Q: What does r2SCAN meta-GGA give for TiO (P6̄2m, No. 189)?
A: The cell volume (6 atoms) is 61.56 Å³.

Task: estimate the r2SCAN meta-GGA result for B8 MgTe.
Answer: cell volume (4 atoms) 105.3 Å³

Q: What does PET-OMat-S (machine-learned potential) give for LaMn12 (I4/mmm)?
A: The cell volume is 332.8 Å³, the number of atoms in the cell is 26 and the volume per atom is 12.80 Å³.

Q: What does MS1 give for TiMo₂Ir (F4̄3m, No. 216)?
A: The cell volume (16 atoms) is 241.3 Å³.